At the vdW-DF-C09 level, tetragonal Ca₂O₆SnTi in P4/mmm shows a unit-cell volume (Z = 1) of 123.5 Å³.

According to r²SCAN, orthorhombic As₂CsFeZn in Pmma has a unit-cell volume (Z = 4) of 499.6 Å³.

According to PET-OMAD-S (machine-learned potential), hexagonal GeRuTa in P6̄m2 has a unit-cell volume of 45.13 Å³, a number of atoms in the cell of 3 and a volume per atom of 15.04 Å³.

At the r2SCANh level, rhombohedral CsLi₃S₄Ti in R3m shows a unit-cell volume (hexagonal axes) of 729.0 Å³ and a number of atoms in the cell of 27.